Within DFT (r2SCAN), shandite Co<sub>3</sub>InSnS<sub>2</sub> is found to have an average Bader volume of Co of 11.6 Å3, an average Bader volume of In of 17.3 Å3, an average Bader volume of Sn of 18.4 Å3 and an average Bader volume of S of 18.6 Å3.

Within r2SCAN+rVV10 with HSE06 band edges, a Zn<sub>i</sub> center in Zn<sub>3</sub>BeTe<sub>4</sub> (space group I-42m) (remark: further charges may be stable) is found to have an emission FWHM at room temperature for hole capture in charge state 0 of 0.31 eV.

Within rVV10, RaGa<sub>2</sub>Br<sub>6</sub> (space group R3) is found to have a second-order elastic constant C<sub>13</sub> of 7.06 GPa, a second-order elastic constant C<sub>33</sub> of 20.80 GPa, a second-order elastic constant C<sub>44</sub> of 5.14 GPa and a polycrystalline Poisson's ratio ν (Hill average) of 0.369.

Within r2SCAN+rVV10, Th₇GdLaPb₇Cl₄₈ (space group No. 143) is found to have a mass per unit volume of 4.25 g/cm3, a decomposition energy ΔE<sub>d</sub> (compound minus competing phases) of 86 meV atom⁻¹ and a cohesion energy of 4.31 eV atom⁻¹.

C<sub>11</sub>H<sub>18</sub>O<sub>4</sub> (space group P2<sub>1</sub>) was studied in hybrid DFT (HSE06), where its theoretical band gap equals 6.16 eV.

TaNb5C6 (space group C2/m) was studied in DFT (r2SCAN), where its formation energy equals -0.65 eV atom⁻¹.

Within r2SCAN+U, LiY5Mo2O12 (space group Cm) is found to have an energy above the convex hull of 47 meV atom⁻¹ and a mass per unit volume of 5.41 g/cm3.

Sn<sub>2</sub>Ge<sub>9</sub>Si<sub>4</sub> (space group C222<sub>1</sub>) was studied in r2SCAN+rVV10, where its net magnetic moment μ equals 0.00 μB per atom.